Calculated properties

Within GGA-PBEsol, Ni3Al5 (space group P4/mmm) is found to have a unit cell volume of 101.8 Å³, a number of atoms in the cell of 8 and a volume per atom of 12.73 Å³. Within rVV10, NbMo$_{3}$SSe$_{7}$ (space group P3m1) is found to have a unit cell volume (12 atoms) of 256.0 Å³. Within GGA-PBEsol, PbBa3SbSe2Br (space group Immm, No. 71) is found to have a unit cell volume (16 atoms) of 572.2 Å³. Within GGA-PBEsol, Al3BeZrSc (space group R-3m, #166) is found to have a unit cell volume (hexagonal axes, Z = 6) of 590.0 Å³. Within r²SCAN, Ba$_{2}$CePtO$_{6}$ (space group Fm$\bar{3}$m) is found to have a unit cell volume of 600.4 Å³ and a number of atoms in the cell of 40. Within r²SCAN, LaY$_{4}$Au$_{5}$ (space group P4/mmm) is found to have a unit cell volume of 237.4 Å³ and a number of formula units Z of 1. Zn2Cd6S3Se5 (space group Cm) was studied in GGA-PBE, where its unit cell volume (32 atoms) equals 858.5 Å³. beta-MgPd3 (space group Pm-3m) was studied in EAM (force field), where its unit cell volume (Z = 1) equals 64.04 Å³. Cs$_{2}$NaUBr$_{6}$ (space group Fm$\bar{3}$m) was studied in r2SCAN+U, where its unit cell volume (40 atoms) equals 1545 Å³. Within r²SCAN, T′-phase La$_{2}$CuO$_{4}$ is found to have a unit cell volume of 201.2 Å³ and a number of formula units Z of 2. Within GGA-PBEsol, Pt$_{2}$GeSi (space group Pmc2$_{1}$) is found to have a unit cell volume of 125.7 Å³, a number of formula units Z of 2 and a volume per atom of 15.71 Å³. Within PBE+D3(BJ), B1 GeC is found to have a unit cell volume (8 atoms) of 81.84 Å³. W$_{3}$Mn (space group Cmmm) was studied in r²SCAN, where its unit cell volume equals 121.2 Å³ and its number of atoms in the cell equals 8. Within r²SCAN, MgNbOsGa (space group F$\bar{4}$3m) is found to have a unit cell volume (Z = 4) of 246.8 Å³. PdPb$_{2}$ (space group I4/mcm) was studied in MS2, where its unit cell volume equals 272.8 Å³, its number of formula units Z equals 4 and its volume per atom equals 22.73 Å³. RuPd (space group P$\bar{3}$m1) was studied in LDA, where its unit cell volume equals 54.67 Å³ and its number of atoms in the cell equals 4.